DFT results

Calculations on MgGaSe$_2$Br (P3m1) with the Wannier-Mott model (on r2SCAN's masses and permittivity) yield a calculated exciton binding energy E$_b$ accounted for in the optical band gap of 0.08 eV. Calculations on cubic perovskite BaSnO$_3$ with the Wannier-Mott model (on r2SCAN's masses and permittivity) (remark: by the Wannier-Mott model) yield a calculated exciton binding energy E$_b$ accounted for in the optical band gap of 0.11 eV.